Computed values

| formula | space group | theory | remark | result |
|---|---|---|---|---|
| NaCdP | P-6m2 | DFT (PBEsol) | - | volume of the unit cell (3 atoms) 71.77 Å³; volume per atom 23.92 Å³ |
| Zn₃HgSTe₃ | P3m1 | PET-OMat-S (machine-learned potential) | - | volume of the unit cell 231.0 Å³; number of formula units Z 1 |
| fcc Fe | Fm-3m | DFT (PBE) | not the ground state | volume of the unit cell 42.75 Å³; number of atoms in the cell 4 |
| PbCd₂S₃ | P3m1 | PET-OMAD-S (machine-learned potential) | - | volume of the unit cell 331.6 Å³; number of atoms in the cell 12; volume per atom 27.64 Å³ |
| CsRbI₂ | P6̄m2 | PET-MAD-S 1.6 (machine-learned potential) | - | volume of the unit cell 217.0 Å³; number of formula units Z 1 |
| TaSiGe2 | P3m1 | DFT (PBEsol) | - | volume of the unit cell (8 atoms) 179.4 Å³ |
| SnNb₃S₆ | P3̄1m | DFT (r2SCAN) | - | volume of the unit cell 402.2 Å³; number of formula units Z 2; volume per atom 20.11 Å³ |
| RbAgC₂ | P4/mmm | DFT-LDA | - | volume of the unit cell 97.88 Å³; number of formula units Z 1 |
| TiTaSiGe | Pmmm | DFT (PBEsol) | - | volume of the unit cell 124.1 Å³; number of formula units Z 2; volume per atom 15.51 Å³ |
| RbMn2Zn2As3 | Pmna | r²SCAN+rVV10 | - | volume of the unit cell (Z = 2) 353.1 Å³; volume per atom 22.07 Å³ |
| rock-salt BaSe | Fm-3m | AM05 | - | volume of the unit cell (8 atoms) 287.3 Å³ |
| CsPbF3 | R3c | DFT (PBE) | - | volume of the unit cell (hexagonal axes, 30 atoms) 698.7 Å³ |
| Ti₂Ag | I4/mmm | EAM (force field) | - | volume of the unit cell 107.4 Å³; number of formula units Z 2 |
| NaMg4Sc | F-43m | DFT (PBEsol) | - | volume of the unit cell 592.4 Å³; number of formula units Z 4 |
| RbNa₂P | Pmmn | DFT (r2SCAN) | - | volume of the unit cell (Z = 2) 239.6 Å³; volume per atom 29.94 Å³ |
| In₄GaPSb₄ | R3m | DFT (PBEsol) | - | volume of the unit cell (hexagonal axes) 944.4 Å³; number of atoms in the cell 30 |
| RbNa₂AuO₂ | Pnnm | DFT (r2SCAN) | - | volume of the unit cell (Z = 2) 225.5 Å³ |
| Mo₃Sb₇ (molybdenum antimonide) | Im3̄m | PBE+D3 | - | volume of the unit cell 867.2 Å³; number of formula units Z 4; volume per atom 21.68 Å³ |
| ZrNbTiN₃ | P3̄m1 | MS-PBEl | - | volume of the unit cell (Z = 2) 129.2 Å³; volume per atom 10.77 Å³ |
| Rb₂TcBr₆ | Fm3̄m | r²SCAN+rVV10 | - | volume of the unit cell 1127 Å³; number of formula units Z 4; volume per atom 31.30 Å³ |
| CaSi(PO4)2 | P-3 | DFT (r2SCAN) | - | volume of the unit cell (12 atoms) 128.3 Å³ |
| K₂SCl₆ | C2/m | PET-OMAD-S (machine-learned potential) | - | volume of the unit cell (Z = 2) 447.8 Å³ |
| TiSi (titanium monosilicide) | Cmmm | DFT (r2SCAN) | - | volume of the unit cell 57.49 Å³; number of formula units Z 2 |
| Cs₂SnTeSe₂ | C2/m | r²SCAN+rVV10 | - | volume of the unit cell (24 atoms) 1023 Å³ |